Simulation summary

SnGeSi$_{4}$ (space group Imm2, orthorhombic) by DFT (r2SCAN) => distance from Si to its farthest first-shell neighbor 2.554 Å